DFT results

Crystal  Space group  Method  Remark  Result
trigonal Eu2Bi2Te2S3  P-3m1, trigonal  r²SCAN+D3  -  net moment per formula unit 13.99 μB
tetragonal Fe3Pt4Ni  I4/mmm, tetragonal  HSE12  doubtful: the cells may be in different spin or electronic states, so their differences needn't come from the stated change; another spin order may be lower  magnetic moment 12.89 μB per formula unit
SrHBr  P63/mmc  PBE  -  net magnetic moment 0.00 μB/formula unit
monoclinic SrHf2O5  P21, monoclinic  r2SCAN  -  magnetic moment per formula unit 0.00 μB
tetragonal Cs2TlSbI6  I4/m, tetragonal  r²SCAN+rVV10  -  net moment 0.00 μB/formula unit
orthorhombic Ir2ZrSi  Cmcm, orthorhombic  r2SCAN  -  net moment 0.00 μB/formula unit
orthorhombic Mn2TiO6  Pnnm, orthorhombic  r²SCAN+U  -  magnetic moment 0.00 μB/formula unit
rhombohedral RbErS2  R-3m, rhombohedral  PBEsol+SOC  other calculations of this phase find no net moment  net magnetic moment 2.86 μB/formula unit